Simulation summary

Pd$_4$CuIn [No. 12]
functional: PET-OMAD-S (machine-learned potential)
volume of the conventional unit cell (12 atoms): 177.8 Å³
volume per atom: 14.82 Å³

Sc$_2$MgSi$_2$ [No. 127]
functional: PBEsol
volume of the conventional unit cell: 181.7 Å³
number of formula units Z: 2
volume per atom: 18.17 Å³

BaCaMo$_4$O$_8$ [No. 38]
functional: r²SCAN
volume of the conventional unit cell (28 atoms): 332.6 Å³

Ca2PdCu [Fm-3m]
functional: LDA
volume of the conventional unit cell: 318.3 Å³
number of formula units Z: 4